Simulation summary

When monoclinic Sr2ZnPN in #11 is calculated with HSE06 + SOC, the 900 K intrinsic carrier concentration is 4.1e+15 per cm³. We ran HSE06 + SOC on monoclinic As2Se2S in #12 and found that its 600 K intrinsic carrier concentration is 4.4e+14 per cm³ and its 900 K intrinsic carrier concentration is 4.9e+16 per cm³. When hexagonal HfIr3B4 in #176 is calculated with r2SCAN + SOC (remark: The undoped crystal's own electrons and holes change the coefficient by 10 μV/K or more up to 10²¹ per cm³ at 300 K, up to 10²¹ at 600 K and up to 10²¹ at 900 K, and the second set's often at heavier doping and lower temperature too. Those values, of which some even have their sign reversed, hang on the overlap, and on giving electrons and holes the same relaxation time. r2SCAN can close a real gap. HSE06 gives these bands no gap), the 300 K intrinsic carrier concentration is 2.3e+21 per cm³, the 600 K intrinsic carrier concentration is 2.4e+21 per cm³ and the 900 K intrinsic carrier concentration is 2.5e+21 per cm³. We ran HSE06 + SOC on cubic Na3Sb and found that its 600 K intrinsic carrier concentration is 2.7e+15 per cm³ and its 900 K intrinsic carrier concentration is 1.6e+17 per cm³. We ran HSE06 + SOC on pyrite-type SiAs2 in Pa-3 and found that its 300 K intrinsic carrier concentration is 7.9e+20 per cm³, its 600 K intrinsic carrier concentration is 8.1e+20 per cm³ and its 900 K intrinsic carrier concentration is 8.4e+20 per cm³. When rhombohedral Sb2TeS2 in #160 is calculated with r2SCAN + SOC (remark: The undoped crystal's own electrons and holes change the coefficient by 10 μV/K or more up to 10¹⁸ per cm³ at 600 K and up to 10¹⁹ at 900 K, and the second set's often at heavier doping and lower temperature too. Those values hang on the gap, and on giving electrons and holes the same relaxation time. r2SCAN usually makes a gap too narrow. HSE06 gives these bands a gap of 0.70 eV), the 300 K intrinsic carrier concentration is 1.1e+15 per cm³, the 600 K intrinsic carrier concentration is 4.8e+17 per cm³ and the 900 K intrinsic carrier concentration is 5.2e+18 per cm³. When orthorhombic ordered BaTe0.5Se0.5 in #59 is calculated with r2SCAN + SOC, the 900 K intrinsic carrier concentration is 1.3e+15 per cm³. We ran r2SCAN + SOC on Sr3SnTe4 in P4/mmm (remark: The undoped crystal's own electrons and holes change the coefficient by 10 μV/K or more up to 10¹⁸ per cm³ at 900 K, and the second set's often at heavier doping and lower temperature too. Those values hang on the gap, and on giving electrons and holes the same relaxation time. r2SCAN usually makes a gap too narrow. HSE06 gives these bands a gap of 1.06 eV) and found that its 600 K intrinsic carrier concentration is 8.2e+15 per cm³ and its 900 K intrinsic carrier concentration is 2.6e+17 per cm³.